DFT-HSE06 gives Zn2SnPbPBi2Sb [P1] (1 + 1 superlattice) a calculated E_gap of 0.00 eV.

DFT-r2SCAN gives tetragonal CsAs4F13 [I-4] a principal EFG component Vzz at the Cs site of -7.17 ×10²¹ V/m², a Cs-site field-gradient asymmetry parameter of 0.00, a Cs quadrupolar coupling magnitude of 0.595 MHz, a highest-frequency Cs NQR line of 0.127 MHz, a principal EFG component Vzz at the As site of -27.0 ×10²¹ V/m² and an As-site field-gradient asymmetry parameter of 0.09.